Simulation summary

DFT-r2SCAN run on Mn₀.₂₅Fe₀.₇₅CoP (Pnma, orthorhombic), chemically disordered alloy finished: mean sizes of spin moments in atomic spheres (Fe) = 2.23 μB, mean sizes of spin moments in atomic spheres (Mn) = 3.13 μB, mean sizes of spin moments in atomic spheres (Co) = 0.12 μB
DFT-r2SCAN run on Hf0.75V0.25O2 (P21/c), random alloy finished: mean sizes of spin moments in atomic spheres (V) = 0.77 μB
DFT-r2SCAN run on Ti₁.₂₅Sc₃.₇₅Ge₄ (Pnma, orthorhombic), chemically disordered alloy (remark: The cell didn't keep the structure that is given, since it was strained by 7%, so its values are those of a distorted form) finished: mean sizes of spin moments in atomic spheres (Ti) = 0.43 μB
DFT-r2SCAN run on Ni₀.₂₅₄Rh₀.₇₄₆ (Fm3̄m, cubic), chemically disordered alloy finished: mean sizes of spin moments in atomic spheres (Rh) = 0.36 μB, mean sizes of spin moments in atomic spheres (Ni) = 0.94 μB